compound & space group & system & experimental value & functional & result \\
\hline
InGaO3 & R-3, no. 148 & - & - & r²SCAN & theoretical density 6.94 g/cm³; decomposition energy ΔEd (compound minus competing phases) 44 meV/atom; cohesion energy 4.68 eV/atom \\
RbBi4S6 & Cmcm, no. 63 & - & - & r2SCAN+rVV10 & DOS at EF with SOC 0.15 per eV per atom \\
PtCrSnO6 & P42nm, no. 102 & at 600 kelvin & - & r²SCAN & a-axis lattice thermal conductivity 10 W/m-K; phonon thermal conductivity along b 10 W/m-K; κL along c 11 W/m-K \\
Ca2Zr3O8 & C2/m, no. 12 & (110) face, outermost layer O, subsurface O and Ca & - & r²SCAN & outward relaxation of surface O atoms relative to the slab center -0.10 Å \\
Gd2S3-type yttria & - & (001) face, 12.8 Å slab & Y2O3 (Ia-3): surface electron affinity = 1.84 eV & HSEsol & surface electron affinity (EA) 1.2 eV \\
LaAgAsO & P4/nmm, no. 129 & - & - & r²SCAN & absorption cross section per unit volume of a small sphere in water from 400 to 700 nm 3.8 μm²/μm³; absorption cross section per unit volume of a small sphere in water from 700 to 1350 nm 19 μm²/μm³ \\
CrAg7 & Fm-3m, no. 225 & - & - & r²SCAN & reflectivity (450 nm) 74 %; reflectivity (550 nm) 76 %; reflectivity (633 nm) 79 %; reflectivity (650 nm) 80 % \\
Ag3SbBr8 & R-3m, no. 166 & - & - & r2SCAN+rVV10 & E_exf 14.8 meV/Å^2; exfoliation energy 68 meV/atom; monolayer density of states at the Fermi level 0.58 per eV per atom; work function of the layer 6.51 eV \\